Computed values

Formula & Space group & Method & Result \\
\hline
orthorhombic La$_4$PtPd$_3$ & No. 25 & PBEsol & volume of the unit cell (Z = 1) 195.7 Å³ \\
Rb2K2OBr2 & I4/mmm & MACE-MPA-0 (machine-learned potential) & cell volume 482.1 Å³; number of atoms in the cell 14 \\
cubic AgCu$_3$Pd$_4$O$_{12}$ & No. 204 & r²SCAN+U & unit cell volume 412.4 Å³; number of atoms in the cell 40 \\
hexagonal LuYSnC & No. 186 & r²SCAN & unit cell volume 171.8 Å³; number of formula units Z 2 \\
RaNiCl6 & R-3m & BEEF-vdW & unit cell volume (hexagonal axes) 657.0 Å³; number of atoms in the cell 24 \\
tetragonal BaLaZr$_2$N$_5$ & No. 123 & PBEsol & unit cell volume 143.3 Å³; number of atoms in the cell 9 \\
monoclinic BaPbMgO$_2$Br$_2$ & No. 8 & PBEsol & cell volume V (14 atoms) 317.8 Å³ \\
Ta4NbW3 & Pmmm & r²SCAN & cell volume (8 atoms) 136.6 Å³; volume per atom 17.07 Å³ \\